Calculated properties

Q: What does r²SCAN give for KIO$_3$ in R3c, no. 161?
A: The refractive indices for light polarised (across c) is 1.859 and the refractive indices for light polarised (along c) is 1.721.
As measured, KIO3 (P1) has a refractive index of 1.8317 (at 589 nm, middle principal value). As measured, KIO3 (triclinic, P1) has a refractive index of 1.7 (single crystal, at 500 nm, least principal value).

Q: What does HSE give for Sn3AsTeS in P21/m?
A: The theoretical band gap is 0.00 eV.

Task: estimate the r2SCAN+rVV10 result for Ti$_{0.73}$Nb$_{0.27}$O$_{2.13}$ glass (remark: a learned potential made the glass).
Answer: density 4.101 g/cm³, Young's modulus 106 GPa, mean coordination of the cations 5.62, mean bond length 1.951 Å and formation energy -3.16 eV/atom

Q: What does r²SCAN give for RbCeSnSe$_4$ in P4/nbm, no. 125?
A: The density is 4.83 g/cm³, the energy above competing phases is 65 meV/atom and the cohesive energy is 3.88 eV/atom.